Q: What does PBE+D3(BJ) give for the sodium germanide NaGe₃ [Pm3̄m]?
A: The volume is 18.8 Å³ per atom.

Task: estimate the GGA-PBEsol result for B2AsSb [R3m] (+1.5% uniaxial strain along [0001]).
Answer: bulk modulus 113 GPa

Task: estimate the HSE result for the nickel hafnium selenide NiHfSe₂ [P3m1].
Answer: computed least direct gap 1.05 eV

Q: What does PBEsol, on the structure from r2SCAN+rVV10, of the electrons alone give for the cesium palladium fluoride Cs₂PdF₄ [P4₂/mnm]?
A: The refractive index in PBEsol is 1.555 and the birefringence in PBEsol is 0.014.

Task: estimate the r²SCAN result for 2H-SnS2 [P-3m1].
Answer: density 4.15 g/cm³, energy above competing phases -80 meV/atom and cohesive energy 3.52 eV/atom
In the lab, it shows a density of 4.5 g/cm³ (hexagonal) and a cohesive energy of 3.49 eV per atom (heats of formation).

Q: What does r²SCAN give for intermetallic Rh₄CuAl₃ [P4/mmm]?
A: The magnetic moment is 0.00 μB per atom.

Q: What does a calculation of effective masses (r2SCAN on HSE06's structure, without spin-orbit coupling) give for ilmenite-type CaPbO₃?
A: The hole mass in the lightest direction is 3.62 mₑ, the hole mass in the heaviest direction is 8.98 mₑ, the holes' distance to the next band at their edge is 0.19 eV, the least vertical distance from the electrons' band to the next, near its edge, in r2SCAN is 2.49 eV and the holes' least distance to the next band, among the states near their edge is 0.00 eV.

Q: What does r²SCAN give for the iron titanium oxide Fe₂TiO₅ [C2/c]?
A: The computed band gap is 1.66 eV.
In experiments on Fe2TiO5 (Cmcm), the band gap is 2.2 eV (n-type).